Simulation summary

compound; space group; theory; result
CaBi2O5; C2/c; r2SCAN shifted to the HSE06 gap; "index of refraction along b at a wavelength of 589 nm 2.16; refractive index n at 35° from [100] (λ = 589 nm) 2.10; n(589 nm) at 36° from c 2.27"
Nd2Mo4O15; P-1, triclinic; r2SCAN shifted to the HSE06 gap; "refractive index n at 24° from [100] (λ = 589 nm) 2.05; n(589 nm) at 39° from c 2.07; refractive index at 589 nm for light polarized at 47° to b 2.10"
GdSbO4; P21/c, monoclinic; r2SCAN shifted to the HSE06 gap; "refractive index n at 19° from [100] (λ = 589 nm) 1.98; n(589 nm) at 28° from c 2.02; index of refraction along b at a wavelength of 589 nm 2.03"
cis-dichlorodiammineplatinum(II); -; r2SCAN+rVV10 shifted to the HSE06 gap; "n(589 nm) at 42° from c 1.87; refractive index n at 28° from [100] (λ = 589 nm) 1.90; refractive index at 589 nm for light polarized at 14° to b 1.93"
K3InPa2Te6; C2/m, monoclinic; r2SCAN+rVV10 shifted to the HSE06 gap; "n(589 nm) at 20° from c 2.64; refractive index n at 37° from [100] (λ = 589 nm) 2.81; refractive index at 589 nm for light polarized at 20° to b 3.12"
Ca2Bi10O17; P1, triclinic; r2SCAN+rVV10 shifted to the HSE06 gap; "n(589 nm) at 16° from c 2.33; refractive index n at 20° from [100] (λ = 589 nm) 2.44; refractive index at 589 nm for light polarized at 29° to b 2.47"
CaVSbO6; P-31c, trigonal; r2SCAN shifted to the HSE06 gap; "index of refraction at 589 nm for light polarized perpendicular to the c-axis 2.34; refractive index for 589 nm light polarised parallel to the c-axis 2.16"
C17H17ClO4; P-1, triclinic; r2SCAN+rVV10 shifted to the HSE06 gap; "n(589 nm) at 48° from c 1.61; refractive index n at 23° from [100] (λ = 589 nm) 1.89; n(589 nm) at 46° from c 2.02"
CsFeH3CP2O10; P21/c, monoclinic; r2SCAN+U+rVV10 shifted to the HSE06 gap; "n(589 nm) at 14° from c 1.62; refractive index n at 14° from [100] (λ = 589 nm) 1.64; index of refraction along b at a wavelength of 589 nm 1.70"
Cs2GaBSe4; C2; r2SCAN+rVV10 shifted to the HSE06 gap; "RI (589 nm, ⊥ bc plane) 2.10; index of refraction along b at a wavelength of 589 nm 2.13; refractive index for 589 nm light polarised parallel to the c-axis 2.33"
C24H18Cl4N2O8; P-1; r2SCAN+rVV10 shifted to the HSE06 gap; "refractive index n at 47° from [100] (λ = 589 nm) 1.67; refractive index at 589 nm for light polarized at 23° to b 2.06; n(589 nm) at 23° from c 2.20"